cubic GaIr2V (Fm-3m, No. 225) by PBEsol+DMFT => coefficient of the T-linear term in the electronic heat capacity 45.20 mJ/(mol K²)
tetragonal Mo2NbV5 (I4/mmm, No. 139) by DFT (r2SCAN) => formation energy relative to the convex hull 63 meV/atom, cohesive energy (E_coh) 5.17 eV/atom, DOS at the Fermi level 1.01 per eV per atom, γ_bare 19.12 mJ/(mol K²), crystallographic density Dx 7.74 g/cm^3
trigonal SiTe (silicon monotelluride) (P-3m1, No. 164) by r2SCAN+rVV10 => formation energy relative to the convex hull 133 meV/atom, cohesive energy (E_coh) 3.61 eV/atom, DOS at the Fermi level 0.07 per eV per atom, γ_bare 0.34 mJ/(mol K²), crystallographic density Dx 5.02 g/cm^3, DFT+SOC formation energy 0.059 eV/atom
orthorhombic Co4Hf2ScSi4 (Immm, No. 71) by DFT (r2SCAN) => formation energy relative to the convex hull 25 meV/atom, cohesive energy (E_coh) 5.68 eV/atom, DOS at the Fermi level 0.45 per eV per atom, γ_bare 11.7 mJ/(mol K²), crystallographic density Dx 8.19 g/cm^3, DFT+SOC formation energy -0.742 eV/atom
BaLaMnF7 (P21/c) by PET-OMat, harmonic, at constant volume, on a structure that the potential relaxed and DFT didn't => harmonic phonon heat capacity at 298 K calculated with a machine-learned potential 226 J/(mol K)
monoclinic Li10O10PbSi2 (C2/m, No. 12) by DFT (r2SCAN) => lattice vibrational entropy at 50 K 21 J/(mol K), lattice vibrational entropy at 100 K 76 J/(mol K), lattice vibrational entropy at 200 K 218 J/(mol K), lattice vibrational entropy at 298 K 359 J/(mol K), lattice vibrational entropy at 600 K 683 J/(mol K), lattice vibrational entropy at 1000 K 957 J/(mol K)
orthorhombic AgAu4Cu (Cmmm, No. 65) by DFT (r2SCAN) => formation energy relative to the convex hull 59 meV/atom, cohesive energy (E_coh) 3.41 eV/atom, DOS at the Fermi level 0.28 per eV per atom, γ_bare 3.96 mJ/(mol K²), crystallographic density Dx 15.87 g/cm^3, DFT+SOC formation energy 0.002 eV/atom
Dy2Mo3Si4 (P21/c) by DFT (r2SCAN) => formation energy relative to the convex hull 5 meV/atom, DOS at the Fermi level 0.33 per eV per atom, γ_bare 7.02 mJ/(mol K²), crystallographic density Dx 8.02 g/cm^3
Al3NiRu (P3m1) by PBEsol+DMFT => coefficient of the T-linear term in the electronic heat capacity 9.210 mJ/(mol K²)
monoclinic AgAu6Hf (C2/m, No. 12) by DFT (r2SCAN) => formation energy relative to the convex hull 26 meV/atom, cohesive energy (E_coh) 3.99 eV/atom, DOS at the Fermi level 0.36 per eV per atom, γ_bare 6.80 mJ/(mol K²), crystallographic density Dx 17.17 g/cm^3, DFT+SOC formation energy -0.280 eV/atom
orthorhombic Cu3Ga3Ti2 (Pmmm, No. 47) by DFT (r2SCAN) => formation energy relative to the convex hull 63 meV/atom, cohesive energy (E_coh) 3.98 eV/atom, DOS at the Fermi level 0.60 per eV per atom, γ_bare 11.36 mJ/(mol K²), crystallographic density Dx 7.36 g/cm^3
MgCo2B6 (Immm) by DFT (r2SCAN) => formation energy relative to the convex hull 71 meV/atom, cohesive energy (E_coh) 5.53 eV/atom, DOS at the Fermi level 0.19 per eV per atom, γ_bare 3.96 mJ/(mol K²), crystallographic density Dx 4.58 g/cm^3
La2Pt2SbP (P3m1) by DFT (r2SCAN) => formation energy relative to the convex hull 57 meV/atom, cohesive energy (E_coh) 5.58 eV/atom, DOS at the Fermi level 0.34 per eV per atom, γ_bare 4.86 mJ/(mol K²), crystallographic density Dx 9.65 g/cm^3, DFT+SOC formation energy -1.369 eV/atom
amorphous 77.5HfO2-15.6Al2O3-6.9ZrO2 (mol%) by r2SCAN+rVV10 (remark: a learned potential made the glass) => phonon contribution to the entropy at 300 K 2.23 k_B per atom, zero-point energy per atom 73.1 meV/atom
trigonal Ag2HfScSn2 (P3m1, No. 156) by DFT (r2SCAN) => formation energy relative to the convex hull 78 meV/atom, cohesive energy (E_coh) 4.08 eV/atom, DOS at the Fermi level 0.38 per eV per atom, γ_bare 5.34 mJ/(mol K²), crystallographic density Dx 8.96 g/cm^3, DFT+SOC formation energy -0.302 eV/atom
hexagonal Bi3SSc5 (P63/mcm, No. 193) by DFT (r2SCAN) => formation energy relative to the convex hull 18 meV/atom, cohesive energy (E_coh) 4.38 eV/atom, DOS at the Fermi level 0.67 per eV per atom, γ_bare 14.22 mJ/(mol K²), crystallographic density Dx 7.24 g/cm^3, DFT+SOC formation energy -1.023 eV/atom
monoclinic Cu10Zn (C2/m, No. 12) by DFT (r2SCAN) => formation energy relative to the convex hull 2 meV/atom, cohesive energy (E_coh) 3.70 eV/atom, DOS at the Fermi level 0.28 per eV per atom, γ_bare 7.4 mJ/(mol K²), crystallographic density Dx 9.11 g/cm^3
monoclinic C4H4BrN2NaO3 (C2/c, No. 15) by r2SCAN+rVV10 => constant-volume heat capacity at 50 K 50 J/(mol K), constant-volume heat capacity at 100 K 93 J/(mol K), constant-volume heat capacity at 200 K 142 J/(mol K), constant-volume heat capacity at 298 K 180 J/(mol K), constant-volume heat capacity at 600 K 260 J/(mol K), constant-volume heat capacity at 1000 K 310 J/(mol K)
mullite-type Mn2O5Y by r2SCAN+U => constant-volume heat capacity at 50 K 12.0 J/(mol K), constant-volume heat capacity at 100 K 47.2 J/(mol K), constant-volume heat capacity at 200 K 110.4 J/(mol K), constant-volume heat capacity at 298 K 146.4 J/(mol K), constant-volume heat capacity at 600 K 183.2 J/(mol K), constant-volume heat capacity at 1000 K 193.6 J/(mol K)
tetragonal GaSbO4 (gallium antimonate) (I41md, No. 109) by r2SCAN, quasi-harmonic to first order, at constant pressure, with the electrons' part, if any => heat capacity at constant pressure at 300 K (r2SCAN) 108.6 J/(mol K)
monoclinic GePt2Y2 (C2/c, No. 15) by DFT (r2SCAN) => formation energy relative to the convex hull 98 meV/atom, cohesive energy (E_coh) 5.88 eV/atom, DOS at the Fermi level 0.53 per eV per atom, γ_bare 6.25 mJ/(mol K²), crystallographic density Dx 10.48 g/cm^3, DFT+SOC formation energy -1.165 eV/atom
ThSi2-type yttrium disilicide (YSi2) by DFT (r2SCAN) => constant-volume heat capacity at 50 K 16.8 J/(mol K), constant-volume heat capacity at 100 K 39.6 J/(mol K), constant-volume heat capacity at 200 K 60.3 J/(mol K), constant-volume heat capacity at 298 K 67.2 J/(mol K), constant-volume heat capacity at 600 K 72.9 J/(mol K), constant-volume heat capacity at 1000 K 74.1 J/(mol K)
B2 LuRh by PET-MAD, by thermodynamic integration => melting temperature Tm calculated with a foundation potential 2226 K, latent heat of fusion (universal MLIP) 59.8 kJ/mol, solid-to-liquid volume change predicted by a foundation-model potential 8.6 %
tetragonal BaGe2NiRu (I-4m2, No. 119) by DFT (r2SCAN) => formation energy relative to the convex hull 9 meV/atom, cohesive energy (E_coh) 4.67 eV/atom, DOS at the Fermi level 0.27 per eV per atom, γ_bare 3.25 mJ/(mol K²), crystallographic density Dx 7.06 g/cm^3